{"compound": "CPO2NF2", "space_group": "#82", "method": "r2SCAN+rVV10", "distance to the next valence band [eV]": 0.05}
{"compound": "LaGaO3", "space_group": "I4/mcm", "method": "r²SCAN", "distance to the next valence band [eV]": 0.32}
{"compound": "C3H10CdCl3N", "space_group": "#62", "method": "r2SCAN+rVV10", "distance to the next valence band [eV]": 0.00}
{"compound": "Ba2HgS3", "space_group": "#62", "method": "r2SCAN+rVV10", "distance to the next valence band [eV]": 0.00}